DFT results

Q: What does r2SCAN give for LiAlSi in F-43m?
A: The maximum thickness-shear electromechanical coupling coefficient k² is 2.3 %, the thin-film piezo coefficient e31f (max.) is 0.48 C/m² and the (e31,f²/ε)_max is 1.6 GPa.

Q: What does r2SCAN+rVV10 and r2SCAN give for InGa2Sb3 in Cc?
A: The maximum thickness-shear electromechanical coupling coefficient k² is 0.7 %, the thin-film piezo coefficient e31f (max.) is 0.22 C/m² and the (e31,f²/ε)_max is 0.3 GPa.

Q: What does r2SCAN give for RbBe2B2O4(BO3) in Pmn21?
A: The maximum thickness-shear electromechanical coupling coefficient k² is 1.2 %, the thin-film piezo coefficient e31f (max.) is 0.35 C/m² and the (e31,f²/ε)_max is 2.7 GPa.

Task: estimate the r2SCAN result for Li2CaSiO4 in I-42m.
Answer: maximum thickness-shear electromechanical coupling coefficient k² 13.7 %, thin-film piezo coefficient e31f (max.) 1.41 C/m² and (e31,f²/ε)_max 18.8 GPa

Task: estimate the r2SCAN+rVV10 and r2SCAN result for ordered CdGeAs1.5P0.5 in C2.
Answer: maximum thickness-shear electromechanical coupling coefficient k² 0.2 %, thin-film piezo coefficient e31f (max.) 0.16 C/m² and (e31,f²/ε)_max 0.2 GPa

Q: What does r2SCAN+rVV10 and r2SCAN give for rhombohedral ZnIn2S4?
A: The maximum thickness-shear electromechanical coupling coefficient k² is 5.1 %, the thin-film piezo coefficient e31f (max.) is 0.22 C/m² and the (e31,f²/ε)_max is 0.46 GPa.

Task: estimate the r2SCAN+U and HSE06 result for Ca5Co2Sc2O12 in C2.
Answer: maximum thickness-shear electromechanical coupling coefficient k² 0.2 %, thin-film piezo coefficient e31f (max.) 0.16 C/m² and (e31,f²/ε)_max 0.18 GPa

Q: What does r2SCAN and PBEsol+U give for Y6MnSi2S14 in P3?
A: The maximum thickness-shear electromechanical coupling coefficient k² is 21.7 %, the thin-film piezo coefficient e31f (max.) is 1.78 C/m² and the (e31,f²/ε)_max is 13.7 GPa.

Q: What does r2SCAN give for TiTa(PO4)3 in R3c?
A: The maximum thickness-shear electromechanical coupling coefficient k² is 0.1 %, the thin-film piezo coefficient e31f (max.) is 0.06 C/m² and the (e31,f²/ε)_max is 0.03 GPa.

Q: What does r2SCAN give for Ba3ZnB5O10(PO4) in Pmn21?
A: The maximum thickness-shear electromechanical coupling coefficient k² is 3.3 %, the thin-film piezo coefficient e31f (max.) is 0.39 C/m² and the (e31,f²/ε)_max is 2.0 GPa.

Task: estimate the r2SCAN result for YBiMg2O6 in R3.
Answer: maximum thickness-shear electromechanical coupling coefficient k² 2.0 %, thin-film piezo coefficient e31f (max.) 0.60 C/m² and (e31,f²/ε)_max 3.2 GPa

Task: estimate the r2SCAN result for Dy3CuSnS7 in P63.
Answer: maximum thickness-shear electromechanical coupling coefficient k² 5.7 %, thin-film piezo coefficient e31f (max.) 0.59 C/m² and (e31,f²/ε)_max 2.5 GPa

Task: estimate the r2SCAN result for NaVO2F2 in P21.
Answer: maximum thickness-shear electromechanical coupling coefficient k² 16.1 %, thin-film piezo coefficient e31f (max.) 1.13 C/m² and (e31,f²/ε)_max 12.0 GPa

Q: What does r2SCAN+U and HSE06 give for CaLaFeCrO6 in Pc?
A: The maximum thickness-shear electromechanical coupling coefficient k² is 0.6 %, the thin-film piezo coefficient e31f (max.) is 0.72 C/m² and the (e31,f²/ε)_max is 1.7 GPa.

Q: What does r2SCAN give for CdBeSe2 in Pmc21?
A: The maximum thickness-shear electromechanical coupling coefficient k² is 0.4 %, the thin-film piezo coefficient e31f (max.) is 0.16 C/m² and the (e31,f²/ε)_max is 0.32 GPa.

Q: What does r2SCAN+U and HSE06 give for bastnäsite (Ce(CO3)F)?
A: The maximum thickness-shear electromechanical coupling coefficient k² is 8.0 %, the thin-film piezo coefficient e31f (max.) is 0.95 C/m² and the (e31,f²/ε)_max is 8.3 GPa.

Task: estimate the r2SCAN+rVV10 and r2SCAN result for Cu2InGaTe2Se2 in C2.
Answer: maximum thickness-shear electromechanical coupling coefficient k² 0.0 %, thin-film piezo coefficient e31f (max.) 0.04 C/m² and (e31,f²/ε)_max 0 GPa

Q: What does r2SCAN+rVV10 and r2SCAN give for BaTaNbS6 in P3?
A: The maximum thickness-shear electromechanical coupling coefficient k² is 2.4 %, the thin-film piezo coefficient e31f (max.) is 0.58 C/m² and the (e31,f²/ε)_max is 2.1 GPa.

Task: estimate the r2SCAN result for NaMg4V3O12 in I-42d.
Answer: maximum thickness-shear electromechanical coupling coefficient k² 0.3 %, thin-film piezo coefficient e31f (max.) 0.13 C/m² and (e31,f²/ε)_max 0.22 GPa

Task: estimate the r2SCAN+rVV10 and r2SCAN result for HgIn2Se4 in I-4.
Answer: maximum thickness-shear electromechanical coupling coefficient k² 3.9 %, thin-film piezo coefficient e31f (max.) 0.33 C/m² and (e31,f²/ε)_max 1.0 GPa

Task: estimate the r2SCAN+rVV10 and r2SCAN result for NaSrAs in P-62m.
Answer: maximum thickness-shear electromechanical coupling coefficient k² 0.3 %, thin-film piezo coefficient e31f (max.) 0.12 C/m² and (e31,f²/ε)_max 0.11 GPa

Q: What does r2SCAN give for Y2Mo3O12 in Pba2?
A: The maximum thickness-shear electromechanical coupling coefficient k² is 1.3 %, the thin-film piezo coefficient e31f (max.) is 0.21 C/m² and the (e31,f²/ε)_max is 0.61 GPa.

Q: What does r2SCAN+U and HSE06 give for La3MoO7 in P212121?
A: The maximum thickness-shear electromechanical coupling coefficient k² is 0.1 %, the thin-film piezo coefficient e31f (max.) is 0.19 C/m² and the (e31,f²/ε)_max is 0.2 GPa.

Task: estimate the r2SCAN result for MgZn2CrN4 in Pmn21.
Answer: maximum thickness-shear electromechanical coupling coefficient k² 3.7 %, thin-film piezo coefficient e31f (max.) 0.94 C/m² and (e31,f²/ε)_max 5.9 GPa

Q: What does r2SCAN give for Mg2ZnP2 in P3m1?
A: The maximum thickness-shear electromechanical coupling coefficient k² is 12.1 %, the thin-film piezo coefficient e31f (max.) is 1.29 C/m² and the (e31,f²/ε)_max is 6.1 GPa.